Computed values

At the r²SCAN level, the 121Sb Mössbauer resonance in CsSb2F11 (P21/c) shows a mean IS (vs. InSb) of 9.67 mm/s.
According to r²SCAN, the 121Sb Mössbauer resonance in Sr2Pd3PtSb4 (P-4m2) has a mean IS (vs. InSb) of 0.29 mm/s.
According to r2SCAN+rVV10, the 121Sb Mössbauer spectrum of BiSb3Te6 (P21/m) has a mean IS (vs. InSb) of -5.79 mm/s.